According to PBEsol, monoclinic Al<sub>3</sub>GaSiO<sub>8</sub> (Cm) (remark: doubtful) has a harmonic mean of the directional hole effective masses of 4.865 m0.
According to LAK, rhombohedral GaScO<sub>3</sub> (gallium scandium oxide) (R3m) has a harmonic mean of the directional hole effective masses of 0.747 m0.
According to AK13, monoclinic YSbV<sub>2</sub>O<sub>8</sub> (P2) (remark: doubtful) has a harmonic mean of the directional hole effective masses of 2.172 m0.
At the r²SCAN+D3(BJ) level, CO2 (Pa-3) (remark: doubtful) shows a harmonic mean of the directional hole effective masses of 4.274 m0.
According to r²SCAN, orthorhombic FrK<sub>3</sub>Cl<sub>4</sub> (francium potassium chloride) (Cmmm) (remark: doubtful) has a harmonic mean of the directional hole effective masses of 1.743 m0.
At the PBEsol level, monoclinic CsKPdO<sub>2</sub> (cesium potassium palladium oxide) (C2/m) (remark: doubtful) shows a harmonic mean of the directional hole effective masses of 1.580 m0.
At the r²SCAN+D3(BJ) level, Cs2PtCl2Br2 (Pmm2) (remark: doubtful) shows a harmonic mean of the directional hole effective masses of 4.552 m0.
According to v2-sregTM, CsRb2TaTe4 (I-42m) has a harmonic mean of the directional hole effective masses of 0.899 m0.
According to HLE16, rhombohedral Hg<sub>3</sub>Zn<sub>4</sub>Te<sub>7</sub> (mercury zinc telluride) (R3m) (R3m order with 43% unlike pairs) has a harmonic mean of the directional hole effective masses of 0.212 m0.
At the MS-B86bl level, Sr2PBr (I41/amd) shows a harmonic mean of the directional hole effective masses of 0.918 m0.
According to r²SCAN+D3(BJ), orthorhombic RbCsMgBr<sub>3</sub>Cl (Imm2) (remark: doubtful) has a harmonic mean of the directional hole effective masses of 2.300 m0.
At the PBEsol level, rhombohedral Sr<sub>3</sub>V<sub>2</sub>O<sub>8</sub> (strontium vanadium oxide) (R-3m) (-0.75% uniaxial strain along [1-100]) (remark: doubtful) shows a harmonic mean of the directional hole effective masses of 2.018 m0.
At the r²SCAN+D3(BJ) level, monoclinic MgSiO<sub>3</sub> (P2<sub>1</sub>/c) (+2% biaxial strain in the (100) plane) shows a harmonic mean of the directional hole effective masses of 6.400 m0, an E<sub>strained</sub> − E<sub>unstrained</sub> of 4.913 meV atom⁻¹ and a half-trace of the in-plane stress tensor (compression negative) of 3.539 GPa.
At the HSEsol+SOC level, monoclinic CaSF (C2/m) (remark: doubtful) shows a harmonic mean of the directional hole effective masses of 3.811 m0.
At the PBEsol level, tetragonal InBiSb<sub>2</sub>O<sub>8</sub> (I-4) (remark: doubtful) shows a harmonic mean of the directional hole effective masses of 2.800 m0.
At the vdW-DF2 level, orthorhombic Ca<sub>2</sub>PtO<sub>4</sub> (calcium platinum oxide) (Cmmm) (at 12 GPa) (remark: doubtful) shows a harmonic mean of the directional hole effective masses of 1.572 m0.
According to r²SCAN+D3(BJ)-ATM, Fr2AgGaF6 (Fm-3m, cubic) (remark: doubtful) has a harmonic mean of the directional hole effective masses of 2.452 m0.
According to AK13, tetragonal RbKCdO<sub>2</sub> (rubidium potassium cadmium oxide) (I4mm) (remark: doubtful) has a harmonic mean of the directional hole effective masses of 2.941 m0.
According to r²SCAN+D3(BJ), monoclinic As<sub>2</sub>O<sub>3</sub> (P2<sub>1</sub>/m) has a harmonic mean of the directional hole effective masses of 2.509 m0.
At the HSE06 level, ilmenite-type ZnGeO<sub>3</sub> (R-3) (+3% shear strain between [1-100] and [0001]) (remark: doubtful) shows a harmonic mean of the directional hole effective masses of 2.500 m0.
At the HSE06+D3(BJ) level, rhombohedral CIn<sub>4</sub>Cl<sub>6</sub>O (R3m) (remark: doubtful) shows a harmonic mean of the directional hole effective masses of 1.043 m0.
According to PBEsol+D3, tetragonal Mg<sub>2</sub>CdHg<sub>5</sub>S<sub>8</sub> (magnesium cadmium mercury sulfide) (I-42m) has a harmonic mean of the directional hole effective masses of 0.204 m0.
At the PBEsol level, triclinic In<sub>4</sub>SiGe<sub>3</sub>O<sub>14</sub> (P1) (remark: doubtful) shows a harmonic mean of the directional hole effective masses of 1.459 m0.
According to r²SCAN+D3(BJ)-ATM, tetragonal C<sub>24</sub>H<sub>20</sub>Si (P-42<sub>1</sub>c) (+1% biaxial strain in the (110) plane, other dimensions held) has a harmonic mean of the directional hole effective masses of 2.879 m0.